DFT results

Compound & Space group & System & Method & Result \\
\hline
corundum (Al₂O₃) & - & oxygen divacancy & HSE06 & binding energy (positive if they attract) (v_O(+2) + v_O(+2) → v_O–v_O(+4)) -0.67 eV; binding energy (positive if they attract) (v_O(+1) + v_O(+1) → v_O–v_O(+2)) 0.32 eV; binding energy (positive if they attract) (v_O(0) + v_O(+1) → v_O–v_O(+1)) 0.63 eV; binding energy (positive if they attract) (v_O(0) + v_O(0) → v_O–v_O(0)) 0.37 eV; binding energy (positive if they attract) (v_O(-1) + v_O(0) → v_O–v_O(-1)) 1.17 eV; binding energy (positive if they attract) (v_O(-2) + v_O(0) → v_O–v_O(-2)) 1.53 eV \\
4H-SiC & P6₃mc, hexagonal & pair made of a Ge-on-Si substitution and a Mg-on-Si substitution & HSE06 & binding energy (positive if they attract) (Fermi level at the valence band's top) -0.04 eV; binding energy (positive if they attract) (Fermi level at mid-gap) -0.10 eV; binding energy (positive if they attract) (Fermi level at the conduction band's bottom) -0.10 eV; binding energy (positive if they attract) (between neutral defects) -0.05 eV \\
zinc-blende GaSb & - & pair made of a Be-on-Ga substitution and a Be-on-Ga substitution & r2SCAN & binding energy (positive if they attract) (Be_Ga(-1) + Be_Ga(-1) → Be_Ga–Be_Ga(-2)) -0.24 eV \\
HfZrO₄ & Pc, monoclinic & pair made of a Sc-on-Hf substitution and an Y-on-Zr substitution, compositionally ordered alloy & HSE06 & binding energy (positive if they attract) (Fermi level at mid-gap) -0.12 eV; binding energy (positive if they attract) (Fermi level at the conduction band's bottom) -0.12 eV; binding energy (positive if they attract) (between neutral defects) 0.71 eV \\